Calculated properties

Q: What does r²SCAN give for MnAuHg (space group I4mm)?
A: The cell volume V is 109.1 Å³ and the number of atoms in the cell is 6.